When Al2VO4 [Imma, #74] is calculated with r2SCAN meta-GGA, the total spin moment is 0.00 μB per formula unit. When RbNi2P2 [I4/mmm, #139] is calculated with r2SCAN meta-GGA, the total spin moment is 0.00 μB per formula unit. When D019 Fe3Ge [P63/mmc] is calculated with revTPSS, the total spin moment is 6.47 μB per formula unit. When L10 PdNi [P4/mmm, #123] is calculated with DFT (PBEsol), the total spin moment is 1.06 μB per formula unit. We ran r2SCAN meta-GGA on CsCu4S3 [P4/mmm] and found that its total spin moment is 0.00 μB per formula unit. We ran HSE06 hybrid DFT on tetragonal SrCuO2 and found that its total spin moment is 0.00 μB per formula unit. When AuSbN2 [I-42d, #122] is calculated with r2SCAN meta-GGA, the total spin moment is 0.00 μB per formula unit. When BaMnSi2O6 [I4/m] is calculated with r2SCAN+U, the total spin moment is 0.00 μB per formula unit. We ran r2SCAN meta-GGA on thulium(III) sulfide (Tm2S3) [P2/m, #10] (remark: 4f moments left out) and found that its total spin moment is 0.00 μB per formula unit. We ran r2SCANh on Ba2CdS3 [Pnma, #62] and found that its total spin moment is 0.00 μB per formula unit. When YZrF7 [Cmcm] is calculated with r2SCAN meta-GGA, the total spin moment is 0.00 μB per formula unit. When Ti3CrC2As2 [P3m1, #156] is calculated with r2SCAN meta-GGA, the total spin moment is 0.00 μB per formula unit.